DFT results

Formula	Space group	Method	Remark	Compression modulus [GPa]
strontium gallium germanide (Sr2GaGe3)	Cm	DFT (r2SCAN)	-	51
Ca2Cu3Ga4Al intermetallic	P-4m2	DFT (r2SCAN)	-	78
W2B	Cmcm	DFT (r2SCAN)	-	342
LaCo2Al10	Cmcm	DFT (r2SCAN)	-	112
chalcopyrite BeSiN2	I-42d	DFT (r2SCAN)	-	238
CrRu2Pt6	C2/m	MACE-MPA-0 (machine-learned potential)	not the ground state	253
Sc2Pd2Ga3	C2/m	DFT (r2SCAN)	-	117
Cu16Zn7FeSn8Se24S8	P1	DFT (r2SCAN)	-	67
nickel indium antimonide (Ni9In2Sb)	P-3m1	PET-OMat-S (machine-learned potential)	-	162
Rh2CoAl3 intermetallic	P4/mmm	DFT (r2SCAN)	-	205
NaGaBr4	Pnma	r2SCAN+rVV10	-	12
TbCoO3	Pnma	r2SCAN+U	-	220
CaLa3Pd2Zn4 intermetallic	C2	DFT (r2SCAN)	-	62
Mg2Pt9In	P4/mmm	DFT (r2SCAN)	-	211
MoCr4Ga	F-43m	DFT (r2SCAN)	-	240
C4H8N2O	P21/c	r2SCAN+rVV10	-	16